Calculated properties

Bi2 Ge2 S2 Te3 (R3m, #160); HISS+SOC (remark: doubtful: the gap is so narrow that the bands may be crossed or inverted); calculated energy gap 0.1 eV